Computed values

With HSE06 with spin–orbit coupling, we obtain for electrons in Ca3Ga3TaSi2O14 (P321) a highest power factor normalised by the relaxation time at 300 K with a Seebeck coefficient of magnitude no less than 100 microvolts per K of 4.3 ×10¹⁰ W/(m K² s). Calculations on electrons in Ca2AgSi3 (Fmmm) with r²SCAN with spin–orbit coupling (remark: The undoped crystal's own electrons and holes change the coefficient by 10 μV/K or more up to 10²⁰ per cm³ at 300 K, up to 10²¹ at 600 K and up to 10²¹ at 900 K, and the second set's often at heavier doping and lower temperature too. Those values hang on the overlap, and on giving electrons and holes the same relaxation time. r2SCAN can close a real gap. HSE06 gives these bands no gap) yield a maximum power factor divided by relaxation time at 300 K of 0.98 ×10¹⁰ W/(m K² s), a maximum power factor divided by relaxation time at 600 K of 4.8 ×10¹⁰ W/(m K² s) and a maximum power factor divided by relaxation time at 900 K of 10 ×10¹⁰ W/(m K² s). With HSE06 with spin–orbit coupling, we obtain for electrons as charge carriers in AsTeSe (C2/m) a highest power factor normalised by the relaxation time at 300 K with a Seebeck coefficient of magnitude no less than 100 microvolts per K of 15 ×10¹⁰ W/(m K² s). Calculations on holes in Cu2ZnSiSe2S2 (C2) with HSE06 with spin–orbit coupling yield a maximum power factor divided by relaxation time at 300 K of 17 ×10¹⁰ W/(m K² s), a maximum power factor divided by relaxation time at 600 K of 49 ×10¹⁰ W/(m K² s) and a maximum power factor divided by relaxation time at 900 K of 75 ×10¹⁰ W/(m K² s).